Calculated properties

C10H18O10Sr [P-1] / r2SCAN+rVV10 / distance to the convex hull: 88 meV per atom / cohesive energy (E_coh): 4.68 eV/atom / crystallographic density Dx: 1.84 g/cm^3
Sm3Si6N11 [P4bm] / r2SCAN (remark: 4f levels left out) / distance to the convex hull: 0.0 meV per atom / crystallographic density Dx: 5.29 g/cm^3